Compound & Space group & Functional & Result \\
\hline
full-Heusler TaFe2Al & Fm-3m & PET-OMat-S (machine-learned potential) & unit-cell volume (16 atoms) 205.6 Å³ \\
CaPtGa & P-62m, no. 189 & r2SCAN & conventional cell volume (9 atoms) 177.1 Å³; volume per atom 19.68 Å³ \\
LiTi$_{2}$Si$_{2}$ & P4/mbm, no. 127 & r2SCAN & volume of the conventional unit cell 149.9 Å³; number of atoms in the cell 10; volume per atom 14.99 Å³ \\
CaMgP$_{2}$Se$_{6}$ & R3, no. 146 & HSE06+D3 & volume of the unit cell (hexagonal axes) 716.7 Å³; number of atoms in the cell 30 \\
SrAl$_{2}$Si$_{2}$ & P-3m1, no. 164 & PET-OMat-S (machine-learned potential) & cell volume 114.4 Å³; number of formula units Z 1 \\
Rb$_{2}$Ac$_{2}$HfS$_{6}$ & C2/m, no. 12 & r2SCAN+rVV10 & conventional cell volume 702.2 Å³; number of atoms in the cell 22 \\
La$_{2}$RhPt$_{3}$Sn$_{4}$ & P-4m2, no. 115 & PET-OMat-S (machine-learned potential) & volume of the unit cell 228.6 Å³; number of atoms in the cell 10 \\
BeAl$_{2}$O$_{4}$ & P-3m1, no. 164 & r2SCAN & volume of the unit cell (Z = 2) 114.5 Å³; volume per atom 8.180 Å³ \\
Li$_{4}$NH & I4$_{1}$/a, no. 88 & PBEsol & cell volume V (Z = 4) 227.1 Å³; volume per atom 9.464 Å³ \\
ordered Mg$_{0.5}$Zn$_{0.5}$O & Cmmm, no. 65 & PBEsol & volume of the conventional unit cell (16 atoms) 198.2 Å³ \\
ordered Mg$_{0.25}$Hg$_{0.25}$Zn$_{0.5}$S & I-42m, no. 121 & r2SCAN & unit cell volume 348.0 Å³; number of atoms in the cell 16; volume per atom 21.75 Å³ \\
Cu$_{2}$Te & Cmcm, no. 63 & r2SCAN & unit-cell volume 248.3 Å³; number of formula units Z 4 \\
V$_{5}$Zn & Cmmm, no. 65 & r2SCAN & cell volume (12 atoms) 164.5 Å³ \\
Y$_{2}$O$_{2}$Se & P-3m1, no. 164 & r2SCAN & cell volume (5 atoms) 86.55 Å³ \\
ZnSnBi$_{2}$ & I-42d, no. 122 & r2SCAN & unit cell volume (Z = 4) 555.2 Å³ \\
ordered Hf$_{0.6}$Zr$_{0.4}$S$_{2}$ & C2/m, no. 12 & PET-MAD-S 1.6+D3(BJ) (machine-learned potential) & volume of the unit cell (30 atoms) 674.7 Å³; volume per atom 22.49 Å³ \\